First-principles data

Task: estimate the r²SCAN result for LaInGa<sub>2</sub>O<sub>6</sub> (No. 162).
Answer: unit-cell volume 136.4 Å³ and number of atoms in the cell 10